{"formula": "ZnInGeAs₃", "sg": "Cm, no. 8", "case": "Sn_In center, in the growth limit that most favours this defect", "xc": "r2SCAN+rVV10 with HSE06 band edges", "E_f(q = +1, E_F = E_VBM) [eV]": -0.18, "E_f(q = 0, E_F = E_VBM) [eV]": 0.12}
{"formula": "zinc-blende ZnS", "sg": "F4̄3m, no. 216", "case": "S_Zn center, in the growth limit that most favours this defect", "xc": "r2SCAN with HSE06 band edges", "E_f(q = +2, E_F = E_VBM) [eV]": 1.48, "E_f(q = +1, E_F = E_VBM) [eV]": 1.74, "E_f(q = 0, E_F = E_VBM) [eV]": 2.48, "E_f(q = -1, E_F = E_VBM) [eV]": 4.46, "E_f(q = -2, E_F = E_VBM) [eV]": 6.89}
{"formula": "Ga₄SnO₇", "sg": "Pmn2₁, no. 31", "case": "Cr_Ga center, 4b site (0.24, 0.68, 0.02), under growth conditions most favorable to the defect", "xc": "r2SCAN with HSE06 band edges", "remark": "further charges may be stable", "E_f(q = +2, E_F = E_VBM) [eV]": -0.85, "E_f(q = +1, E_F = E_VBM) [eV]": -0.48, "E_f(q = 0, E_F = E_VBM) [eV]": 1.08, "E_f(q = -1, E_F = E_VBM) [eV]": 4.76}
{"formula": "magnesium tin nitride", "sg": "Pna2₁, no. 33", "case": "O_N center, Wyckoff 4a, (x, y, z) = (0.08, 0.62, 0.38), μ_i fixed by the compound's decomposition products", "xc": "r2SCAN with HSE06 band edges", "E_f(q = 0, E_F = E_VBM) [eV]": 1.81}